DFT results

c-HfO2 by DFT (PBEsol) -> unit cell volume 126.6 Å³, number of atoms in the cell 12, volume per atom 10.55 Å³